First-principles data

crystal	space group	system	theory	remark	result
diamond-cubic Si	-	diffusion of Si-site Sn via Si vacancies, net charge 0	r²SCAN	In r2SCAN, at the lowest form, the triplet lies only +0.04 eV from the closed shell before it relaxes, and it has a path only in the smaller cell; this method missed its lab check	migration energy for three-dimensional diffusion 1.58 eV
bixbyite In2O3	-	Mn(i) diffusion, triply positive, unpaired electrons: 4	r²SCAN	r2SCAN's barrier changed by +0.40 eV from the smaller supercell to the larger, so it may not be converged in the cell's size	migration barrier in all three dimensions 0.82 eV
ordered crystalline InGaZnO4	-	W(i) diffusion, net charge +4	HSE06	In r2SCAN a form with the displaced host atom further from the guest, or the host further rearranged, lies up to 0.8 eV below the lowest compact form; this method missed its lab check	diffusion barrier along [0 1 0] 1.15 eV
bixbyite Y2O3	-	Ge(i) diffusion, net charge 0	HSE06	-	migration barrier in all three dimensions 0.91 eV
zinc-blende GaSb	-	S(i) diffusion, net charge 0	HSE06	The final single points moved r2SCAN's barrier by -0.23 eV, so it depends on the k-points, or on which electronic state a run finds	migration barrier in all three dimensions 0.87 eV
Si3N4	-	H migration by the interstitial mechanism, β-phase, charge +1	r²SCAN	this method missed its lab check	diffusion barrier along [0 0 1] 1.22 eV
β-Ga2O3	-	Pt(i) diffusion, doubly positive	r²SCAN	-	migration energy barrier along the [0 1 0] direction 1.21 eV; upper bound to the energy barrier for 2D migration in the (2 0 -1) plane 2.22 eV; upper bound to the energy barrier for migration in three dimensions 2.54 eV
zinc-blende GaP	-	He(i) diffusion, net charge 0	r²SCAN	-	migration barrier in all three dimensions 0.78 eV
zinc-blende ZnTe	-	Zr(i) diffusion, singly positive, unpaired electrons: 3	RPA+ on r2SCAN's orbitals	The search reached its limit of time before it had tried every likely hop, so a lower path is likelier than usual; If the spin changes on the way, to 1 unpaired electrons, the barrier in r2SCAN could be as low as 1.38 eV; this method missed its lab check	migration energy for three-dimensional diffusion 2.10 eV
Ti	P63/mmc	Pt migration by the vacancy mechanism, hcp, on Ti's site, paired with a vacancy of Ti	r²SCAN	-	migration barrier in the (0 0 1) plane 0.97 eV; highest solute-jump saddle-point energy Esp 0.97 eV; upper bound to the energy barrier for migration in three dimensions 1.09 eV; diffusivity activation energy EA 3.16 eV; vacancy formation energy 2.34 eV; Eb(sol–vac) (attraction positive) 0.15 eV
TiO2	-	H migration by the interstitial mechanism, anatase, charge +1	r²SCAN	this method missed its lab check	migration barrier in the (0 0 1) plane 0.50 eV
polar orthorhombic HfO2	-	H(i) diffusion, singly positive	RPA+ on HSE06's orbitals	this method missed its lab check	diffusion barrier along [0 0 1] 0.92 eV
α-quartz SiO2	-	Sb(i) diffusion, singly negative	r²SCAN	r2SCAN's barrier changed by +0.34 eV from the smaller supercell to the larger, so it may not be converged in the cell's size; The lowest form's or the saddle's largest moves, in the smaller cell and then in HSE06, add up to over 0.8 Å, so HSE06's value is less sure	migration energy barrier along the [0 0 1] direction 0.87 eV
GaAs	F-43m	Si migration by the vacancy mechanism, zinc-blende, on Ga's site, paired with a vacancy of Ga, charge -2	r²SCAN	-	migration barrier in all three dimensions 2.47 eV; highest solute-jump saddle-point energy Esp 2.47 eV
La2O3	P-3m1	Mn migration by the interstitial mechanism, hexagonal, charge +2, unpaired electrons: 5	HSE06	The lowest form's or the saddle's largest moves, in the smaller cell and then in HSE06, add up to over 0.8 Å, so HSE06's value is less sure	migration barrier in the (0 0 1) plane 0.53 eV
corundum Al2O3	-	Zn(i) diffusion, doubly positive	r²SCAN	-	migration barrier in all three dimensions 2.22 eV